Calculated properties

hybrid DFT (HSE06) gives the Mg_Hf–Cuᵢ pair in monoclinic hafnium oxide a net magnetic moment of the defect with charge +2 of 1 Bohr magnetons, a net magnetic moment of the defect with charge +1 of 0 Bohr magnetons, a net magnetic moment of the defect with charge 0 of 1 Bohr magnetons, a net magnetic moment of the defect with charge -1 of 0 Bohr magnetons and a net magnetic moment of the defect with charge -3 of 0 Bohr magnetons.
hybrid DFT (HSE06) gives the P_Si–P_Si pair in hafnon (hafnium silicate) (remark: some electrons of P_Si–P_Si(-6) may be the host's own; P_Si–P_Si(-6) may not be converged; the host may rearrange around P_Si–P_Si(-6)) a net magnetic moment of the defect with charge -6 of 0 Bohr magnetons.
hybrid DFT (HSE06) gives the Te_As–Va_Al pair in aluminum arsenide (AlAs) a net magnetic moment of the defect with charge -1 of 1 Bohr magnetons and a net magnetic moment of the defect with charge -2 of 0 Bohr magnetons.
hybrid DFT (HSE06) gives the Hf_Si–Va_Si pair in β-silicon nitride (remark: the host may rearrange around Hf_Si–v_Si(-1); Hf_Si–v_Si can rearrange into a lower defect) a net magnetic moment of the defect with charge -1 of 1 Bohr magnetons.